Ta$_3$V$_3$C (Fd-3m) by r2SCAN -> hull distance 22 meV atom⁻¹, E$_{coh}$ 6.85 eV/atom, density of states at the Fermi level 0.85 per eV per atom, bare electronic specific heat coefficient γ 13.93 mJ/(mol K²), mass density 11.79 g/cc, ΔE$_f$ with SOC -0.351 eV/atom
HgGa4Sb4Te (R3m) by r²SCAN+rVV10 -> isochoric molar heat capacity at 50 K 103 J/(mol K), isochoric molar heat capacity at 100 K 179 J/(mol K), isochoric molar heat capacity at 200 K 227 J/(mol K), isochoric molar heat capacity at 298 K 239 J/(mol K), isochoric molar heat capacity at 600 K 247 J/(mol K), isochoric molar heat capacity at 1000 K 248 J/(mol K)